{"formula": "Fe3Ga2", "sg": "R-3m, no. 166", "case": "substitutional Hg on the Ga site (HgGa), 1 out of 14", "xc": "SevenNet-0 (machine-learned potential)", "substitution energy [eV]": 1.7}